Computed values

We ran r²SCAN with HSE06 band edges on antisite Na on the Pr sublattice in NaPr(SeO4)2 [P-1, triclinic] (remark: further charges may be stable) and found that its zero-phonon line energy E_ZPL for capture of an electron by the defect with charge -1 is 3.50 eV, its lattice relaxation energy for electron capture by the -1 charge state is 1.32 eV, its mean energy of the phonons coupled to electron capture by a center of charge -1 is 69 meV, its Huang–Rhys factor S (lower bound, electron capture, q = -1) is 19.1, its classical electron capture barrier for charge state -1 is 0.90 eV and its free-to-bound emission peak (radiative electron capture, initial q = -1) is 2.18 eV.

When a Zr-on-Al substitution in YAG (yttrium aluminium garnet) [Ia-3d, cubic] (at (0, 0, 0), Wyckoff 16a) is calculated with r²SCAN with HSE06 band edges (remark: further charges may be stable), the ZPL energy for hole capture by the 0 charge state is 5.32 eV, the structural relaxation energy after a defect of charge 0 captures a hole is 1.08 eV, the mean phonon energy E_ph for capture of a hole by the 0 charge state is 77 meV, the lower bound on the HR factor for hole capture at charge 0 is 14.0, the crossing-point barrier for nonradiative multiphonon hole capture by the center in charge state 0 is 4.13 eV and the PL peak position for radiative hole capture by the 0 charge state is 4.23 eV.

When antisite N on the Al sublattice in GaAlN2 [I-42d, tetragonal] is calculated with r²SCAN with HSE06 band edges, the ZPL energy for hole capture by the 0 charge state is 2.41 eV, the structural relaxation energy after a defect of charge 0 captures a hole is 1.36 eV, the mean phonon energy E_ph for capture of a hole by the 0 charge state is 35 meV, the lower bound on the HR factor for hole capture at charge 0 is 39.0, the crossing-point barrier for nonradiative multiphonon hole capture by the center in charge state 0 is 0.20 eV and the PL peak position for radiative hole capture by the 0 charge state is 1.05 eV.

We ran DD-RSH-CAM on S on O's site in α-quartz GeO2 [P3121] (remark: further charges may be stable) and found that its zero-phonon line energy E_ZPL for capture of an electron by the defect with charge +1 is 5.36 eV, its lattice relaxation energy for electron capture by the +1 charge state is 1.09 eV, its mean energy of the phonons coupled to electron capture by a center of charge +1 is 66 meV, its Huang–Rhys factor S (lower bound, electron capture, q = +1) is 16.7, its classical electron capture barrier for charge state +1 is 4.15 eV and its free-to-bound emission peak (radiative electron capture, initial q = +1) is 4.26 eV.

When Bi vacancy in Bi4SiSe7 [P-3m1] (site 2d at 1/3 2/3 0.15) is calculated with r²SCAN+rVV10 with HSE06 band edges (remark: further charges may be stable; By its imaginary polar vibration the perfect crystal would distort at 0 K, and these numbers are for the undistorted form), the zero-phonon line energy E_ZPL for capture of an electron by the defect with charge +1 is 0.49 eV.

When antisite Si on the Zn sublattice in chalcopyrite zinc silicon diphosphide [I-42d, tetragonal] is calculated with r²SCAN with HSE06 band edges, the ZPL energy for hole capture by the +1 charge state is 1.30 eV, the structural relaxation energy after a defect of charge +1 captures a hole is 0.28 eV, the mean phonon energy E_ph for capture of a hole by the +1 charge state is 41 meV, the lower bound on the HR factor for hole capture at charge +1 is 6.9, the crossing-point barrier for nonradiative multiphonon hole capture by the center in charge state +1 is 0.92 eV and the PL peak position for radiative hole capture by the +1 charge state is 1.02 eV.

We ran r²SCAN with HSE06 band edges on N on O's site in La4Bi2O9 [P1] (site 1a at 0.82 0.83 0.17) and found that its zero-phonon line energy E_ZPL for capture of an electron by the defect with charge 0 is 2.41 eV.

When a native Cu interstitial in chalcopyrite copper aluminium disulphide [I-42d, tetragonal] is calculated with r²SCAN with HSE06 band edges (remark: further charges may be stable), the ZPL energy for hole capture by the -1 charge state is 2.42 eV, the structural relaxation energy after a defect of charge -1 captures a hole is 0.51 eV, the mean phonon energy E_ph for capture of a hole by the -1 charge state is 34 meV, the lower bound on the HR factor for hole capture at charge -1 is 14.9, the crossing-point barrier for nonradiative multiphonon hole capture by the center in charge state -1 is 1.78 eV and the PL peak position for radiative hole capture by the -1 charge state is 1.91 eV.

When a Cr-on-Ti substitution in Ba2TiS4 [P2_1/m, monoclinic] is calculated with r²SCAN+rVV10 with HSE06 band edges, the ZPL energy for hole capture by the -1 charge state is 2.32 eV, the structural relaxation energy after a defect of charge -1 captures a hole is 0.58 eV, the mean phonon energy E_ph for capture of a hole by the -1 charge state is 34 meV, the lower bound on the HR factor for hole capture at charge -1 is 17.0, the crossing-point barrier for nonradiative multiphonon hole capture by the center in charge state -1 is 1.32 eV and the PL peak position for radiative hole capture by the -1 charge state is 1.74 eV.

We ran r²SCAN+rVV10 with HSE06 band edges on a P-on-Si substitution in silicon(IV) selenide (SiSe2) [I-42d, tetragonal] (remark: further charges may be stable) and found that its ZPL energy for hole capture by the 0 charge state is 1.71 eV, its structural relaxation energy after a defect of charge 0 captures a hole is 0.74 eV, its mean phonon energy E_ph for capture of a hole by the 0 charge state is 22 meV, its lower bound on the HR factor for hole capture at charge 0 is 33.4, its crossing-point barrier for nonradiative multiphonon hole capture by the center in charge state 0 is 0.32 eV and its PL peak position for radiative hole capture by the 0 charge state is 0.97 eV.

We ran r²SCAN with HSE06 band edges on Rh vacancy in Sr6YRh(BO3)6 [R-3] (remark: further charges may be stable) and found that its zero-phonon line energy E_ZPL for capture of an electron by the defect with charge -2 is 2.97 eV, its lattice relaxation energy for electron capture by the -2 charge state is 1.46 eV, its mean energy of the phonons coupled to electron capture by a center of charge -2 is 80 meV, its Huang–Rhys factor S (lower bound, electron capture, q = -2) is 18.3, its classical electron capture barrier for charge state -2 is 0.39 eV and its free-to-bound emission peak (radiative electron capture, initial q = -2) is 1.51 eV.

We ran r²SCAN with HSE06 band edges on a S-on-P substitution in manganese tetraphosphide (MnP4) [Cc, monoclinic] (at (0.2, 0.25, 0.44), Wyckoff 4a) (remark: further charges may be stable) and found that its ZPL energy for hole capture by the 0 charge state is 1.08 eV, its structural relaxation energy after a defect of charge 0 captures a hole is 0.34 eV, its mean phonon energy E_ph for capture of a hole by the 0 charge state is 38 meV, its lower bound on the HR factor for hole capture at charge 0 is 9.0, its crossing-point barrier for nonradiative multiphonon hole capture by the center in charge state 0 is 0.39 eV and its PL peak position for radiative hole capture by the 0 charge state is 0.74 eV.

When S on Cd's site in Cd4SeS3 [Pmn21] (site 2a at 0 0.82 0.48) is calculated with r²SCAN+rVV10 with HSE06 band edges, the zero-phonon line energy E_ZPL for capture of an electron by the defect with charge +1 is 1.50 eV, the lattice relaxation energy for electron capture by the +1 charge state is 0.57 eV, the mean energy of the phonons coupled to electron capture by a center of charge +1 is 26 meV, the Huang–Rhys factor S (lower bound, electron capture, q = +1) is 22.1, the classical electron capture barrier for charge state +1 is 0.38 eV and the free-to-bound emission peak (radiative electron capture, initial q = +1) is 0.93 eV.

When a Ni-on-Mg substitution in Cu2MgTiS4 [I-42m, tetragonal] is calculated with r²SCAN with HSE06 band edges, the ZPL energy for hole capture by the -1 charge state is 1.26 eV, the structural relaxation energy after a defect of charge -1 captures a hole is 0.14 eV, the mean phonon energy E_ph for capture of a hole by the -1 charge state is 34 meV and the PL peak position for radiative hole capture by the -1 charge state is 1.12 eV.

We ran r²SCAN with HSE06 band edges on a F-on-O substitution in hafnium titanate (HfTiO4) [P-1, triclinic] (on the 2i (0.22, 0.08, 0.88) site) and found that its ZPL energy for hole capture by the 0 charge state is 3.91 eV, its structural relaxation energy after a defect of charge 0 captures a hole is 0.59 eV, its mean phonon energy E_ph for capture of a hole by the 0 charge state is 82 meV, its lower bound on the HR factor for hole capture at charge 0 is 7.2, its crossing-point barrier for nonradiative multiphonon hole capture by the center in charge state 0 is 4.63 eV and its PL peak position for radiative hole capture by the 0 charge state is 3.31 eV.

We ran hybrid DFT (HSE06) on O vacancy in alpha-AgGaO2 [R-3m] (remark: further charges may be stable) and found that its zero-phonon line energy E_ZPL for capture of an electron by the defect with charge +2 is 1.08 eV, its lattice relaxation energy for electron capture by the +2 charge state is 0.37 eV, its mean energy of the phonons coupled to electron capture by a center of charge +2 is 46 meV, its Huang–Rhys factor S (lower bound, electron capture, q = +2) is 7.9, its classical electron capture barrier for charge state +2 is 0.35 eV and its free-to-bound emission peak (radiative electron capture, initial q = +2) is 0.71 eV.

When a Li-on-Sr substitution in Sr3AlAs3 [Cmce, orthorhombic] (8f site, fractional coordinates 0, 0.17, 0.15) is calculated with r²SCAN+rVV10 with HSE06 band edges (remark: further charges may be stable), the zero-phonon line energy E_ZPL for capture of an electron by the defect with charge 0 is 1.29 eV, the lattice relaxation energy for electron capture by the 0 charge state is 0.27 eV, the mean energy of the phonons coupled to electron capture by a center of charge 0 is 23 meV, the Huang–Rhys factor S (lower bound, electron capture, q = 0) is 11.5, the classical electron capture barrier for charge state 0 is 0.99 eV and the free-to-bound emission peak (radiative electron capture, initial q = 0) is 1.03 eV.

We ran r²SCAN with HSE06 band edges on a N-on-As substitution in CdSb-type zinc monoarsenide and found that its zero-phonon line energy E_ZPL for capture of an electron by the defect with charge -1 is 0.51 eV, its lattice relaxation energy for electron capture by the -1 charge state is 0.57 eV, its mean energy of the phonons coupled to electron capture by a center of charge -1 is 5 meV, its Huang–Rhys factor S (lower bound, electron capture, q = -1) is 121.3 and its classical electron capture barrier for charge state -1 is 0.00 eV.

We ran r²SCAN with HSE06 band edges on interstitial H in stannite CuZn2InSe4 (remark: further charges may be stable) and found that its ZPL energy for hole capture by the -1 charge state is 1.13 eV, its structural relaxation energy after a defect of charge -1 captures a hole is 0.64 eV, its mean phonon energy E_ph for capture of a hole by the -1 charge state is 9 meV, its lower bound on the HR factor for hole capture at charge -1 is 73.4, its crossing-point barrier for nonradiative multiphonon hole capture by the center in charge state -1 is 0.09 eV and its PL peak position for radiative hole capture by the -1 charge state is 0.49 eV.

When the N vacancy in GaAl2N3 [Cm, monoclinic] (at (0.85, 0, 0.82), Wyckoff 2a) is calculated with r²SCAN with HSE06 band edges (remark: further charges may be stable), the ZPL energy for hole capture by the 0 charge state is 3.56 eV, the structural relaxation energy after a defect of charge 0 captures a hole is 0.80 eV, the mean phonon energy E_ph for capture of a hole by the 0 charge state is 58 meV, the lower bound on the HR factor for hole capture at charge 0 is 13.7, the crossing-point barrier for nonradiative multiphonon hole capture by the center in charge state 0 is 2.39 eV and the PL peak position for radiative hole capture by the 0 charge state is 2.76 eV.

We ran r²SCAN with HSE06 band edges on a native O interstitial in cadmium pyroborate (Cd2B2O5) [P-1, triclinic] and found that its zero-phonon line energy E_ZPL for capture of an electron by the defect with charge -1 is 2.40 eV, its lattice relaxation energy for electron capture by the -1 charge state is 1.11 eV, its mean energy of the phonons coupled to electron capture by a center of charge -1 is 79 meV, its Huang–Rhys factor S (lower bound, electron capture, q = -1) is 14.1, its classical electron capture barrier for charge state -1 is 0.38 eV and its free-to-bound emission peak (radiative electron capture, initial q = -1) is 1.29 eV.

We ran hybrid DFT (HSE06) on a Cr-on-Si substitution in α-trisilicon tetranitride [P31c, trigonal] (multiplicity 6, Wyckoff letter c, fractional position 0.08, 0.51, 0) and found that its zero-phonon line energy E_ZPL for capture of an electron by the defect with charge 0 is 3.19 eV, its lattice relaxation energy for electron capture by the 0 charge state is 0.90 eV, its Huang–Rhys factor S (lower bound, electron capture, q = 0) is 8.4, its classical electron capture barrier for charge state 0 is 1.44 eV, its free-to-bound emission peak (radiative electron capture, initial q = 0) is 2.28 eV and its FWHM at 300 K of the luminescence from electron capture by a centre of charge 0 is 0.74 eV.

We ran r²SCAN+rVV10 with HSE06 band edges on the Ta vacancy in Tl3Cu3Ta2S8 [C2, monoclinic] (remark: further charges may be stable) and found that its ZPL energy for hole capture by the -3 charge state is 1.42 eV, its structural relaxation energy after a defect of charge -3 captures a hole is 0.31 eV, its mean phonon energy E_ph for capture of a hole by the -3 charge state is 21 meV, its lower bound on the HR factor for hole capture at charge -3 is 14.5, its crossing-point barrier for nonradiative multiphonon hole capture by the center in charge state -3 is 1.01 eV and its PL peak position for radiative hole capture by the -3 charge state is 1.11 eV.

We ran r²SCAN+rVV10 with HSE06 band edges on a Mg-on-Sc substitution in scandium(III) iodide (ScI3) [R-3, rhombohedral] (remark: further charges may be stable) and found that its zero-phonon line energy E_ZPL for capture of an electron by the defect with charge 0 is 2.38 eV, its lattice relaxation energy for electron capture by the 0 charge state is 0.76 eV, its mean energy of the phonons coupled to electron capture by a center of charge 0 is 18 meV, its Huang–Rhys factor S (lower bound, electron capture, q = 0) is 42.7, its classical electron capture barrier for charge state 0 is 0.87 eV and its free-to-bound emission peak (radiative electron capture, initial q = 0) is 1.62 eV.

We ran r²SCAN with HSE06 band edges on the Si vacancy in benitoite-type BaSi4O9 (Wyckoff position 6k (0.45, 0.03, 0.25)) and found that its zero-phonon line energy E_ZPL for capture of an electron by the defect with charge -1 is 3.16 eV, its lattice relaxation energy for electron capture by the -1 charge state is 1.94 eV, its mean energy of the phonons coupled to electron capture by a center of charge -1 is 91 meV, its Huang–Rhys factor S (lower bound, electron capture, q = -1) is 21.3, its classical electron capture barrier for charge state -1 is 0.19 eV and its free-to-bound emission peak (radiative electron capture, initial q = -1) is 1.21 eV.

When S vacancy in Ca5SeS4 [C2/m] (site 4i at 0.4 0 0.1) is calculated with r²SCAN with HSE06 band edges (remark: further charges may be stable), the zero-phonon line energy E_ZPL for capture of an electron by the defect with charge +2 is 1.68 eV, the lattice relaxation energy for electron capture by the +2 charge state is 0.54 eV, the mean energy of the phonons coupled to electron capture by a center of charge +2 is 28 meV, the Huang–Rhys factor S (lower bound, electron capture, q = +2) is 19.5, the classical electron capture barrier for charge state +2 is 0.60 eV and the free-to-bound emission peak (radiative electron capture, initial q = +2) is 1.14 eV.

We ran r²SCAN with HSE06 band edges on interstitial Mo in monoclinic hafnium(IV) oxide (remark: further charges may be stable) and found that its zero-phonon line energy E_ZPL for capture of an electron by the defect with charge +3 is 3.00 eV, its lattice relaxation energy for electron capture by the +3 charge state is 1.73 eV, its mean energy of the phonons coupled to electron capture by a center of charge +3 is 43 meV, its classical electron capture barrier for charge state +3 is 0.23 eV, its free-to-bound emission peak (radiative electron capture, initial q = +3) is 1.26 eV and its FWHM at 300 K of the luminescence from electron capture by a centre of charge +3 is 0.78 eV.

We ran r²SCAN with HSE06 band edges on the Y vacancy in orthorhombic yttrium monoaluminate and found that its zero-phonon line energy E_ZPL for capture of an electron by the defect with charge -2 is 5.28 eV, its lattice relaxation energy for electron capture by the -2 charge state is 1.23 eV, its mean energy of the phonons coupled to electron capture by a center of charge -2 is 66 meV, its Huang–Rhys factor S (lower bound, electron capture, q = -2) is 18.6, its classical electron capture barrier for charge state -2 is 3.33 eV and its free-to-bound emission peak (radiative electron capture, initial q = -2) is 4.05 eV.

We ran r²SCAN with HSE06 band edges on C on O's site in Na3SbO3 [I-43m] and found that its ZPL energy for hole capture by the 0 charge state is 2.09 eV, its structural relaxation energy after a defect of charge 0 captures a hole is 0.51 eV, its mean phonon energy E_ph for capture of a hole by the 0 charge state is 51 meV, its lower bound on the HR factor for hole capture at charge 0 is 9.9, its crossing-point barrier for nonradiative multiphonon hole capture by the center in charge state 0 is 1.22 eV and its PL peak position for radiative hole capture by the 0 charge state is 1.58 eV.

When a Cl-on-O substitution in Mg4Nb2O9 [P-3c1, trigonal] (12g (0.03, 0.35, 0.92)) is calculated with r²SCAN with HSE06 band edges, the ZPL energy for hole capture by the 0 charge state is 4.19 eV.

We ran r²SCAN with HSE06 band edges on a Mo-on-Tc substitution in scheelite-type potassium tetraoxotechnetate(VII) (remark: further charges may be stable) and found that its zero-phonon line energy E_ZPL for capture of an electron by the defect with charge 0 is 2.01 eV, its lattice relaxation energy for electron capture by the 0 charge state is 0.84 eV, its mean energy of the phonons coupled to electron capture by a center of charge 0 is 68 meV, its Huang–Rhys factor S (lower bound, electron capture, q = 0) is 12.4, its classical electron capture barrier for charge state 0 is 0.40 eV and its free-to-bound emission peak (radiative electron capture, initial q = 0) is 1.17 eV.

When the O vacancy in magnesium orthotellurate (Mg3TeO6) [R-3, rhombohedral] (18f site, fractional coordinates 0.03, 0.2, 0.4) is calculated with r²SCAN with HSE06 band edges (remark: further charges may be stable), the ZPL energy for hole capture by the 0 charge state is 2.58 eV, the structural relaxation energy after a defect of charge 0 captures a hole is 1.22 eV, the mean phonon energy E_ph for capture of a hole by the 0 charge state is 54 meV, the lower bound on the HR factor for hole capture at charge 0 is 22.4, the crossing-point barrier for nonradiative multiphonon hole capture by the center in charge state 0 is 0.38 eV and the PL peak position for radiative hole capture by the 0 charge state is 1.37 eV.